With r2SCAN meta-GGA, we obtain for SmOs2 (P6_3/mmc, #194) (remark: metallic, and in good metals electrons carry most of the heat) a ratio of bulk modulus to shear modulus of 5.01, a longitudinal wave speed cL of 4.13 km/s, a vt of 1.64 km/s, a Debye sound velocity vD of 1.86 km/s, a T_Debye of 210 K and a κL,min of 0.59 W/(m K).
With r2SCAN meta-GGA, we obtain for Y2Pd3AgAl4 (P-4m2) (remark: metallic, and in good metals electrons carry most of the heat) a ratio of bulk modulus to shear modulus of 6.77, a longitudinal wave speed cL of 4.55 km/s, a vt of 1.60 km/s, a Debye sound velocity vD of 1.82 km/s, a T_Debye of 204 K and a κL,min of 0.61 W/(m K).
Calculations on Sr2PtZn3Al4 (P-4m2, #115) with r2SCAN meta-GGA (remark: metallic, and in good metals electrons carry most of the heat) yield a ratio of bulk modulus to shear modulus of 2.09, a longitudinal wave speed cL of 4.45 km/s, a vt of 2.40 km/s, a Debye sound velocity vD of 2.68 km/s, a T_Debye of 292 K and a κL,min of 0.69 W/(m K).
With r2SCAN meta-GGA, we obtain for MgHfNiRh (F-43m, #216) (remark: metallic, and in good metals electrons carry most of the heat) a ratio of bulk modulus to shear modulus of 4.90, a longitudinal wave speed cL of 4.44 km/s, a vt of 1.78 km/s, a Debye sound velocity vD of 2.01 km/s, a T_Debye of 241 K and a κL,min of 0.72 W/(m K).
Calculations on YPd9Zn2 (P4/mmm, #123) with r2SCAN meta-GGA (remark: metallic, and in good metals electrons carry most of the heat) yield a ratio of bulk modulus to shear modulus of 4.18, a longitudinal wave speed cL of 4.41 km/s, a vt of 1.88 km/s, a Debye sound velocity vD of 2.12 km/s, a T_Debye of 254 K and a κL,min of 0.73 W/(m K).
Calculations on Na4CP2O7·2H2O (P-4, #81) with r²SCAN+rVV10 yield a ratio of bulk modulus to shear modulus of 1.91, a longitudinal wave speed cL of 5.51 km/s, a vt of 3.06 km/s, a Debye sound velocity vD of 3.41 km/s, a T_Debye of 454 K and a κL,min of 1.3 W/(m K).
With r²SCAN+rVV10, we obtain for Ag2In2SeS3 (C2) a ratio of bulk modulus to shear modulus of 4.47, a longitudinal wave speed cL of 3.83 km/s, a vt of 1.59 km/s, a Debye sound velocity vD of 1.80 km/s, a T_Debye of 183 K and a κL,min of 0.46 W/(m K).
Calculations on TlYSe2 (R-3m, #166) with r²SCAN+rVV10 yield a ratio of bulk modulus to shear modulus of 1.72, a longitudinal wave speed cL of 3.53 km/s, a vt of 2.02 km/s, a Debye sound velocity vD of 2.24 km/s, a T_Debye of 219 K and a κL,min of 0.45 W/(m K).
Calculations on Sr3Ni4Ge4 (Immm, #71) with r2SCAN meta-GGA (remark: metallic, and in good metals electrons carry most of the heat) yield a ratio of bulk modulus to shear modulus of 2.12, a longitudinal wave speed cL of 4.65 km/s, a vt of 2.50 km/s, a Debye sound velocity vD of 2.80 km/s, a T_Debye of 308 K and a κL,min of 0.74 W/(m K).
Calculations on Y6CAs2 (P2_1/c, #14) with r2SCAN meta-GGA (remark: metallic, and in good metals electrons carry most of the heat) yield a ratio of bulk modulus to shear modulus of 1.58, a longitudinal wave speed cL of 4.80 km/s, a vt of 2.81 km/s, a Debye sound velocity vD of 3.12 km/s, a T_Debye of 318 K and a κL,min of 0.68 W/(m K).
Calculations on Rh3Zn2Sn (P4/mmm, #123) with r2SCAN meta-GGA (remark: metallic, and in good metals electrons carry most of the heat) yield a ratio of bulk modulus to shear modulus of 2.38, a longitudinal wave speed cL of 5.23 km/s, a vt of 2.72 km/s, a Debye sound velocity vD of 3.04 km/s, a T_Debye of 372 K and a κL,min of 1.0 W/(m K).
With r2SCAN meta-GGA, we obtain for CaInSn2 (P4/mmm) (remark: metallic, and in good metals electrons carry most of the heat) a ratio of bulk modulus to shear modulus of 3.11, a longitudinal wave speed cL of 3.31 km/s, a vt of 1.57 km/s, a Debye sound velocity vD of 1.77 km/s, a T_Debye of 177 K and a κL,min of 0.41 W/(m K).